Simulation summary

* Mg$_5$ZnO$_6$ (C2/m, no. 12), electron transport: HSE06 + SOC absolute Seebeck coefficient S(T = 900 K) at doping level N = 1e+18 cm⁻³ -500 μV/K, absolute Seebeck coefficient S(T = 900 K) at doping level N = 1e+19 cm⁻³ -305 μV/K, absolute Seebeck coefficient S(T = 900 K) at doping level N = 1e+20 cm⁻³ -130 μV/K
* SrZnF$_4$ (I4$_1$/a, no. 88), electron transport: r2SCAN + SOC absolute Seebeck coefficient S(T = 900 K) at doping level N = 1e+18 cm⁻³ -562 μV/K, absolute Seebeck coefficient S(T = 900 K) at doping level N = 1e+19 cm⁻³ -365 μV/K, absolute Seebeck coefficient S(T = 900 K) at doping level N = 1e+20 cm⁻³ -179 μV/K
* KY(BH$_4$)$_4$ (Cmcm, no. 63), electron transport: r2SCAN + SOC absolute Seebeck coefficient S(T = 900 K) at doping level N = 1e+18 cm⁻³ -731 μV/K, absolute Seebeck coefficient S(T = 900 K) at doping level N = 1e+19 cm⁻³ -533 μV/K, absolute Seebeck coefficient S(T = 900 K) at doping level N = 1e+20 cm⁻³ -335 μV/K, absolute Seebeck coefficient S(T = 900 K) at doping level N = 1e+21 cm⁻³ -141 μV/K
* BaYAuTe$_2$Se (Cmcm, no. 63), positive charge carriers (holes): HSE06 + SOC absolute Seebeck coefficient S(T = 900 K) at doping level N = 1e+18 cm⁻³ 546 μV/K, absolute Seebeck coefficient S(T = 900 K) at doping level N = 1e+19 cm⁻³ 352 μV/K, absolute Seebeck coefficient S(T = 900 K) at doping level N = 1e+20 cm⁻³ 183 μV/K, absolute Seebeck coefficient S(T = 900 K) at doping level N = 1e+21 cm⁻³ 71 μV/K
* ZnInAlSe4 (I-4), holes: HSE06 + SOC absolute Seebeck coefficient S(T = 900 K) at doping level N = 1e+18 cm⁻³ 719 μV/K, absolute Seebeck coefficient S(T = 900 K) at doping level N = 1e+19 cm⁻³ 522 μV/K, absolute Seebeck coefficient S(T = 900 K) at doping level N = 1e+20 cm⁻³ 329 μV/K, absolute Seebeck coefficient S(T = 900 K) at doping level N = 1e+21 cm⁻³ 163 μV/K
* La2Zr2O5S2 (I4/mmm), electrons: HSE06 + SOC absolute Seebeck coefficient S(T = 900 K) at doping level N = 1e+18 cm⁻³ -577 μV/K, absolute Seebeck coefficient S(T = 900 K) at doping level N = 1e+19 cm⁻³ -379 μV/K, absolute Seebeck coefficient S(T = 900 K) at doping level N = 1e+20 cm⁻³ -186 μV/K, absolute Seebeck coefficient S(T = 900 K) at doping level N = 1e+21 cm⁻³ -76 μV/K
* GeF$_2$ (P2$_1$2$_1$2$_1$, no. 19), positive charge carriers (holes): r2SCAN + SOC absolute Seebeck coefficient S(T = 900 K) at doping level N = 1e+18 cm⁻³ 765 μV/K, absolute Seebeck coefficient S(T = 900 K) at doping level N = 1e+19 cm⁻³ 566 μV/K, absolute Seebeck coefficient S(T = 900 K) at doping level N = 1e+20 cm⁻³ 370 μV/K, absolute Seebeck coefficient S(T = 900 K) at doping level N = 1e+21 cm⁻³ 184 μV/K
* ScGa(BO3)2 (R-3), holes: r2SCAN + SOC absolute Seebeck coefficient S(T = 900 K) at doping level N = 1e+18 cm⁻³ 876 μV/K, absolute Seebeck coefficient S(T = 900 K) at doping level N = 1e+19 cm⁻³ 677 μV/K, absolute Seebeck coefficient S(T = 900 K) at doping level N = 1e+20 cm⁻³ 479 μV/K, absolute Seebeck coefficient S(T = 900 K) at doping level N = 1e+21 cm⁻³ 282 μV/K
* beta-GaAlO$_3$, positive charge carriers (holes): HSE06 + SOC absolute Seebeck coefficient S(T = 900 K) at doping level N = 1e+18 cm⁻³ 828 μV/K, absolute Seebeck coefficient S(T = 900 K) at doping level N = 1e+19 cm⁻³ 630 μV/K, absolute Seebeck coefficient S(T = 900 K) at doping level N = 1e+20 cm⁻³ 432 μV/K, absolute Seebeck coefficient S(T = 900 K) at doping level N = 1e+21 cm⁻³ 233 μV/K
* La2AgGaS5 (Cmc21), electrons: HSE06 + SOC absolute Seebeck coefficient S(T = 900 K) at doping level N = 1e+18 cm⁻³ -646 μV/K, absolute Seebeck coefficient S(T = 900 K) at doping level N = 1e+19 cm⁻³ -448 μV/K, absolute Seebeck coefficient S(T = 900 K) at doping level N = 1e+20 cm⁻³ -249 μV/K, absolute Seebeck coefficient S(T = 900 K) at doping level N = 1e+21 cm⁻³ -80 μV/K
* Cu2B2Se3S (C2), holes: HSE06 + SOC absolute Seebeck coefficient S(T = 900 K) at doping level N = 1e+18 cm⁻³ 622 μV/K, absolute Seebeck coefficient S(T = 900 K) at doping level N = 1e+19 cm⁻³ 426 μV/K, absolute Seebeck coefficient S(T = 900 K) at doping level N = 1e+20 cm⁻³ 246 μV/K, absolute Seebeck coefficient S(T = 900 K) at doping level N = 1e+21 cm⁻³ 130 μV/K
* In5As3Se3 (Pmm2), electrons: r2SCAN + SOC (remark: The undoped crystal's own electrons and holes change the coefficient by 10 μV/K or more up to 10¹⁸ per cm³ at 600 K and up to 10¹⁸ at 900 K, and the second set's often at heavier doping and lower temperature too. Those values hang on the gap, and on giving electrons and holes the same relaxation time. r2SCAN usually makes a gap too narrow. HSE06 gives these bands a gap of 0.85 eV) absolute Seebeck coefficient S(T = 900 K) at doping level N = 1e+18 cm⁻³ -214 μV/K, absolute Seebeck coefficient S(T = 900 K) at doping level N = 1e+19 cm⁻³ -156 μV/K
* Y$_2$Ti$_2$O$_7$ (C2/m, no. 12), electron transport: HSE06 + SOC (remark: The electrons are so heavy that they may hop rather than move in bands, which the calculation assumes) absolute Seebeck coefficient S(T = 900 K) at doping level N = 1e+18 cm⁻³ -881 μV/K, absolute Seebeck coefficient S(T = 900 K) at doping level N = 1e+19 cm⁻³ -683 μV/K, absolute Seebeck coefficient S(T = 900 K) at doping level N = 1e+20 cm⁻³ -484 μV/K, absolute Seebeck coefficient S(T = 900 K) at doping level N = 1e+21 cm⁻³ -284 μV/K
* Al$_2$SiO$_4$F$_2$ (Pnma, no. 62), electron transport: r2SCAN + SOC absolute Seebeck coefficient S(T = 900 K) at doping level N = 1e+18 cm⁻³ -536 μV/K, absolute Seebeck coefficient S(T = 900 K) at doping level N = 1e+19 cm⁻³ -339 μV/K, absolute Seebeck coefficient S(T = 900 K) at doping level N = 1e+20 cm⁻³ -156 μV/K
* Ca$_2$CuZn$_2$P$_3$ (P6$_3$/mmc, no. 194), electron transport: r2SCAN + SOC (remark: The undoped crystal's own electrons and holes change the coefficient by 10 μV/K or more up to 10¹⁹ per cm³ at 600 K and up to 10²⁰ at 900 K, and the second set's often at heavier doping and lower temperature too. Those values, of which some even have their sign reversed, hang on the gap, and on giving electrons and holes the same relaxation time. r2SCAN usually makes a gap too narrow. HSE06 gives these bands a gap of 0.88 eV) absolute Seebeck coefficient S(T = 900 K) at doping level N = 1e+19 cm⁻³ -128 μV/K, absolute Seebeck coefficient S(T = 900 K) at doping level N = 1e+20 cm⁻³ -322 μV/K, absolute Seebeck coefficient S(T = 900 K) at doping level N = 1e+21 cm⁻³ -158 μV/K
* vacancy-ordered double perovskite Cs$_2$TiCl$_6$, positive charge carriers (holes): r2SCAN + SOC absolute Seebeck coefficient S(T = 900 K) at doping level N = 1e+18 cm⁻³ 843 μV/K, absolute Seebeck coefficient S(T = 900 K) at doping level N = 1e+19 cm⁻³ 645 μV/K, absolute Seebeck coefficient S(T = 900 K) at doping level N = 1e+20 cm⁻³ 446 μV/K, absolute Seebeck coefficient S(T = 900 K) at doping level N = 1e+21 cm⁻³ 249 μV/K
* SrHgO$_2$ (R$\bar{3}$m, no. 166), electron transport: r2SCAN + SOC absolute Seebeck coefficient S(T = 900 K) at doping level N = 1e+18 cm⁻³ -685 μV/K, absolute Seebeck coefficient S(T = 900 K) at doping level N = 1e+19 cm⁻³ -488 μV/K, absolute Seebeck coefficient S(T = 900 K) at doping level N = 1e+20 cm⁻³ -303 μV/K, absolute Seebeck coefficient S(T = 900 K) at doping level N = 1e+21 cm⁻³ -161 μV/K
* CdSb$_2$ (I4$_1$22, no. 98), positive charge carriers (holes): HSE06 + SOC absolute Seebeck coefficient S(T = 900 K) at doping level N = 1e+18 cm⁻³ -90 μV/K, absolute Seebeck coefficient S(T = 900 K) at doping level N = 1e+19 cm⁻³ 210 μV/K, absolute Seebeck coefficient S(T = 900 K) at doping level N = 1e+20 cm⁻³ 315 μV/K, absolute Seebeck coefficient S(T = 900 K) at doping level N = 1e+21 cm⁻³ 142 μV/K
* cubic Y2O3 (Ia-3), electrons: HSE06 + SOC absolute Seebeck coefficient S(T = 900 K) at doping level N = 1e+18 cm⁻³ -558 μV/K, absolute Seebeck coefficient S(T = 900 K) at doping level N = 1e+19 cm⁻³ -361 μV/K, absolute Seebeck coefficient S(T = 900 K) at doping level N = 1e+20 cm⁻³ -176 μV/K, absolute Seebeck coefficient S(T = 900 K) at doping level N = 1e+21 cm⁻³ -49 μV/K
* WOCl$_4$ (I4, no. 79), positive charge carriers (holes): HSE06 + SOC (remark: The holes are so heavy that they may hop rather than move in bands, which the calculation assumes) absolute Seebeck coefficient S(T = 900 K) at doping level N = 1e+18 cm⁻³ 897 μV/K, absolute Seebeck coefficient S(T = 900 K) at doping level N = 1e+19 cm⁻³ 699 μV/K, absolute Seebeck coefficient S(T = 900 K) at doping level N = 1e+20 cm⁻³ 501 μV/K, absolute Seebeck coefficient S(T = 900 K) at doping level N = 1e+21 cm⁻³ 304 μV/K
* Cs$_2$LiVS$_4$ (Fddd, no. 70), positive charge carriers (holes): HSE06 + SOC absolute Seebeck coefficient S(T = 900 K) at doping level N = 1e+18 cm⁻³ 765 μV/K, absolute Seebeck coefficient S(T = 900 K) at doping level N = 1e+19 cm⁻³ 567 μV/K, absolute Seebeck coefficient S(T = 900 K) at doping level N = 1e+20 cm⁻³ 369 μV/K, absolute Seebeck coefficient S(T = 900 K) at doping level N = 1e+21 cm⁻³ 177 μV/K
* perovskite KMgF$_3$ (Pm$\bar{3}$m, no. 221), positive charge carriers (holes): r2SCAN + SOC absolute Seebeck coefficient S(T = 900 K) at doping level N = 1e+18 cm⁻³ 909 μV/K, absolute Seebeck coefficient S(T = 900 K) at doping level N = 1e+19 cm⁻³ 710 μV/K, absolute Seebeck coefficient S(T = 900 K) at doping level N = 1e+20 cm⁻³ 512 μV/K, absolute Seebeck coefficient S(T = 900 K) at doping level N = 1e+21 cm⁻³ 314 μV/K
* scheelite-type CaMoO4 (I41/a), electrons: r2SCAN + SOC absolute Seebeck coefficient S(T = 900 K) at doping level N = 1e+18 cm⁻³ -778 μV/K, absolute Seebeck coefficient S(T = 900 K) at doping level N = 1e+19 cm⁻³ -580 μV/K, absolute Seebeck coefficient S(T = 900 K) at doping level N = 1e+20 cm⁻³ -382 μV/K, absolute Seebeck coefficient S(T = 900 K) at doping level N = 1e+21 cm⁻³ -192 μV/K
* MgZn$_2$S$_3$ (Imm2, no. 44), electron transport: r2SCAN + SOC absolute Seebeck coefficient S(T = 900 K) at doping level N = 1e+18 cm⁻³ -450 μV/K, absolute Seebeck coefficient S(T = 900 K) at doping level N = 1e+19 cm⁻³ -256 μV/K, absolute Seebeck coefficient S(T = 900 K) at doping level N = 1e+20 cm⁻³ -99 μV/K